r²SCAN run on Y5AuIn4 (P4/mmm) finished: formation enthalpy = -0.67 eV atom⁻¹
r²SCAN run on gallium niobium sulfide (GaNbS₂) (P-6m2) finished: formation enthalpy = -0.91 eV atom⁻¹
r²SCAN run on La-Ag-In compound La₂Ag₂In (Cmmm) finished: formation enthalpy = -0.45 eV atom⁻¹
r²SCAN+rVV10 run on Cs2B12Cl12 (Fm-3) finished: formation enthalpy = -1.12 eV atom⁻¹
GGA-PBEsol run on zirconium titanium silicide (Zr₂TiSi₂) (P4/mbm) finished: formation enthalpy = -0.92 eV atom⁻¹
r²SCAN+SOC run on Zr-Ir-In compound ZrIrIn₅ (P4/mmm) finished: formation enthalpy = -0.31 eV atom⁻¹
DFT-LDA run on LaTlTe2 (R-3m) finished: formation enthalpy = -1.06 eV atom⁻¹
r²SCAN+rVV10 run on FrAcPo₂ (P6₃/mmc) finished: formation enthalpy = -1.49 eV atom⁻¹